First-principles data

CaPd4Si4 [#137] by DFT (r2SCAN) → unscreened plasma energy of free electrons 3.85 eV, least unscreened plasma energy over polarisations 3.67 eV, lowest plasmon 17.35 eV, sunlight absorbed by an opaque piece 44 %, daylight through a 10 nm film 23 %, width of hyperbolic range 0.00 eV